{"compound": "Sc6MgBi2", "space_group": "P-62m", "method": "r2SCAN meta-GGA", "formation energy [eV/atom]": -0.36}
{"compound": "Nb3Ir4Zn", "space_group": "P4/mmm", "method": "r2SCAN meta-GGA", "states at the Fermi level [per eV per atom]": 0.76}
{"compound": "Y4C7", "space_group": "P2_1/c, no. 14", "system": "hole carriers", "method": "HSE06+SOC", "Seebeck coefficient at 600 K (doping 1e+18 per cm³) [μV/K]": 598, "Seebeck coefficient at 600 K (doping 1e+19 per cm³) [μV/K]": 402, "Seebeck coefficient at 600 K (doping 1e+20 per cm³) [μV/K]": 221, "Seebeck coefficient at 600 K (doping 1e+21 per cm³) [μV/K]": 87}
{"compound": "CuScAs2O7", "space_group": "C2", "method": "r2SCAN meta-GGA", "remark": "signs depend on the cell's orientation", "ions' part of the Pockels coefficient (r41) [pm/V]": -7.47, "ions' part of the Pockels coefficient (r43) [pm/V]": -1.36, "ions' part of the Pockels coefficient (r22) [pm/V]": 3.34, "ions' part of the Pockels coefficient (r52) [pm/V]": 3.96, "ions' part of the Pockels coefficient (r61) [pm/V]": -2.93, "ions' part of the Pockels coefficient (r63) [pm/V]": -0.24}
{"compound": "Na2Mg2Fe2S3O24Se3", "space_group": "R3, no. 146", "method": "r2SCAN+U", "energy above hull [meV/atom]": 5, "density [g/cm³]": 3.17}
{"compound": "ZnNaAs", "space_group": "P4/nmm, no. 129", "method": "r2SCAN meta-GGA", "magnetic moment [μB/atom]": 0.00}
{"compound": "AlZn2AgSe4", "space_group": "I-42m, no. 121", "system": "Ga(Al) defect, 1 in every 5 substituted", "method": "HISS", "theoretical widest gap near the Fermi level [eV]": 2.550, "theoretical gap between filled and empty levels [eV]": 2.550}
{"compound": "La4GeSe2S", "space_group": "Imma, no. 74", "method": "r2SCAN+rVV10", "permittivity at 633 nm (ε1)": 3.1, "permittivity at 633 nm (ε2)": 6.6}
{"compound": "Al2La", "space_group": "Imma, no. 74", "method": "r2SCAN meta-GGA", "formation energy [eV/atom]": -0.48, "expt.": "Al2La (Fd-3m): formation enthalpy = -150.62 kJ/mol, or -0.52037 eV/atom (298 K)"}
{"compound": "AlPd2Sc2", "space_group": "C2/c, no. 15", "method": "r2SCAN meta-GGA", "mean Bader basin volume (Sc) [Å³]": 11.9, "mean Bader basin volume (Pd) [Å³]": 26.3, "mean Bader basin volume (Al) [Å³]": 14.8}
{"compound": "C6H5ClN2O2", "space_group": "P-1", "method": "r2SCAN+rVV10 shifted to the HSE06 gap", "theoretical onset above band gap [eV]": 0.01, "onset of direct absorption at 10 per μm [eV]": 2.81, "direct absorption at 589 nm [per μm]": 0.00, "efficiency of an ideal solar cell 0.5 μm thick by direct absorption [%]": 6.0}
{"compound": "AgMgSc2", "space_group": "P4mm, no. 99", "method": "r2SCAN meta-GGA", "volume [Å³/atom]": 21.4}
{"compound": "Cu3Fe4CmO12", "space_group": "Im-3, no. 204", "method": "r2SCAN+U", "energy above hull [meV/atom]": 8, "density [g/cm³]": 7.00, "net moment [μB per formula unit]": 0.00, "formation energy with spin-orbit coupling [eV/atom]": -1.584}
{"compound": "C4H6O2S4", "space_group": "P-1, no. 2", "method": "r2SCAN+rVV10 shifted to the HSE06 gap", "onset of direct absorption at 1 per μm [eV]": 4.75, "theoretical onset above band gap [eV]": 0.16, "onset of direct absorption at 10 per μm [eV]": 4.88, "direct absorption at 589 nm [per μm]": 0.00, "efficiency of an ideal solar cell 0.5 μm thick by direct absorption [%]": 0.0}
{"compound": "ordered CoGa0.8Al0.2", "space_group": "P4/mmm, no. 123", "system": "(101)-oriented surface, d_slab = 11.1 Å", "method": "GGA-PBEsol", "remark": "doubtful", "magnetic moment [μB/atom]": 0.17}
{"compound": "GaPd2La2", "space_group": "P4/mbm, no. 127", "method": "r2SCAN meta-GGA", "volume [Å³/atom]": 23.7}